When Pb5C2Ge2Sn (space group R3m) is calculated with DFT (r2SCAN), the cell volume V (hexagonal axes) is 771.5 Å³ and the number of atoms in the cell is 30.

When Mo2IrNi (space group #47) is calculated with r²SCAN+rVV10, the cell volume V is 55.57 Å³, the number of formula units Z is 1 and the volume per atom is 13.89 Å³.

We ran DFT (r2SCAN) on Lu2Re2Al (space group #65) and found that its cell volume V is 199.4 Å³ and its number of formula units Z is 2.

When Hg4SSe2Te (space group Pmm2) is calculated with PET-OMAD-S (machine-learned potential), the cell volume V is 234.4 Å³ and the number of formula units Z is 1.

We ran OFR2 on Li2RaSiS4 (space group #121) and found that its cell volume V (Z = 2) is 355.2 Å³.

We ran DFT (r2SCAN) on Cd2HgMg2S4Se (space group Imm2) and found that its cell volume V is 402.6 Å³ and its number of formula units Z is 2.

We ran PBE+D3(BJ) on LuScO2Cl2 (space group P4mm) and found that its cell volume V (Z = 1) is 95.97 Å³.

When K3Sr3OsO8 (space group #166) is calculated with DFT (r2SCAN), the cell volume V (hexagonal axes, 45 atoms) is 818.1 Å³.

We ran PET-OMat-S (machine-learned potential) on 2H-zinc sulfide and found that its cell volume V (4 atoms) is 80.91 Å³.

When HgZn3SeTe3 (space group #156) is calculated with Stillinger-Weber (force field), the cell volume V (8 atoms) is 224.2 Å³.

When La6As5Te (space group C2/m) is calculated with r²SCAN+rVV10, the cell volume V is 721.9 Å³ and the number of formula units Z is 2.

When LaRhO3 (space group Pnma) is calculated with MS2, the cell volume V is 248.2 Å³ and the number of atoms in the cell is 20.

When RhAlF6 (space group #148) is calculated with DFT-PBEsol, the cell volume V (hexagonal axes, Z = 3) is 269.8 Å³.

We ran PET-OMAD-S+D3(BJ) (machine-learned potential) on Sn3S4Se2 (space group #8) and found that its cell volume V is 394.5 Å³ and its number of atoms in the cell is 18.

When Si2GeC (space group #115) is calculated with DFT (LDA), the cell volume V (Z = 1) is 58.03 Å³.

We ran rigid-ion Morse (force field) on cubic SrZrO3 (space group Pm-3m) and found that its cell volume V is 71.92 Å³ and its number of formula units Z is 1.

When MoSn3S6Se2 (space group #6) is calculated with rev-vdW-DF2, the cell volume V (Z = 1) is 275.8 Å³ and the volume per atom is 22.98 Å³.

We ran DFT (r2SCAN) on Zn4GaAl5S12 (space group P1) and found that its cell volume V is 474.5 Å³, its number of atoms in the cell is 22 and its volume per atom is 21.57 Å³.

When Ga4B2As5Sb (space group #156) is calculated with DFT (r2SCAN), the cell volume V (12 atoms) is 245.2 Å³.

When NbMo5Pt2 (space group #115) is calculated with SevenNet-0 (machine-learned potential), the cell volume V (8 atoms) is 129.5 Å³.

When Be2SeS (space group #115) is calculated with DFT-PBE, the cell volume V is 63.84 Å³, the number of atoms in the cell is 4 and the volume per atom is 15.96 Å³.

When Sr3SnSe3S (space group #160) is calculated with r²SCAN+rVV10, the cell volume V (hexagonal axes, Z = 3) is 701.3 Å³ and the volume per atom is 29.22 Å³.

We ran r²SCAN+U on CoSeO4·H2O (space group #15) and found that its cell volume V is 384.8 Å³ and its number of atoms in the cell is 36.

We ran DFT-PBE on orthorhombic perovskite barium hafnium sulfide and found that its cell volume V (Z = 4) is 497.2 Å³.

When Sc3Pd2Au (space group #123) is calculated with hybrid DFT (HSE06), the cell volume V (6 atoms) is 111.1 Å³.

When Mg3MnNi3Rh (space group R-3m) is calculated with DFT (r2SCAN), the cell volume V (hexagonal axes) is 325.9 Å³ and the number of atoms in the cell is 24.

We ran PET-OMat-S (machine-learned potential) on Ti2TaNbCo8 (space group #156) and found that its cell volume V is 149.1 Å³ and its number of formula units Z is 1.

When Fe2CoPt (space group #187) is calculated with EAM (force field), the cell volume V (Z = 1) is 48.03 Å³.

We ran DFT-PBEsol on Na2MgHgF6 (space group R3) and found that its cell volume V (hexagonal axes) is 402.3 Å³ and its number of atoms in the cell is 30.

We ran optPBE-vdW on Be2Si2P3Sb (space group C2) and found that its cell volume V is 301.4 Å³ and its number of atoms in the cell is 16.

We ran DFT-PBEsol on Ti2GeSi3 (space group #13) and found that its cell volume V is 171.1 Å³ and its number of atoms in the cell is 12.

When Mn3CrO8 (space group #166) is calculated with r²SCAN+U+rVV10, the cell volume V (hexagonal axes, 36 atoms) is 376.9 Å³.